ordered PdGe0.5Si0.5 in Pmc21, orthorhombic / RPBE / volume of the conventional unit cell: 130.7 Å³ / number of atoms in the cell: 8
D1a Ni4Mo / HSE / volume of the conventional unit cell: 112.4 Å³ / number of atoms in the cell: 10